DFT results

Task: estimate the r²SCAN result for Ba2Ir3CuSb4 in P-4m2.
Answer: ρλ along the worst axis 36.4 ×10⁻¹⁶ Ω m²

Q: What does r2SCAN+rVV10 give for AuSnSb2 in Cmmm?
A: The ρλ along the worst axis is 10.2 ×10⁻¹⁶ Ω m².